cubic Ni₅AlSe₈ (No. 216) was studied in r2SCAN meta-GGA, where its magnetic moment at the Al site equals 0.04 μB.
orthorhombic CsPuF₄ (No. 62) was studied in r²SCAN+U, where its magnetic moment at the Pu site equals 4.38 μB.
Within r2SCAN meta-GGA, NpFe4P12 (Im-3) is found to have a magnetic moment at the Np site of 3.19 μB and a magnetic moment at the Fe site of -0.11 μB.
GdCuSi (P63/mmc) was studied in r2SCAN meta-GGA, where its magnetic moment at the Gd site equals 7.10 μB and its magnetic moment at the Si site equals -0.06 μB.
Within r²SCAN+U, triclinic CaV(BO₃)₂ (No. 2) is found to have a magnetic moment at the V site of 0.82 μB.